First-principles data

r2SCAN+rVV10 predicts that monoclinic TaWS4 (Pm) has an elastic constant (C44) of 14.3 GPa, an elastic constant (C55) of 14.4 GPa, an elastic constant (C66) of 84.7 GPa, an elastic constant (C15) of -3.9 GPa, an elastic constant (C25) of 3.1 GPa and an elastic constant (C35) of -0.1 GPa.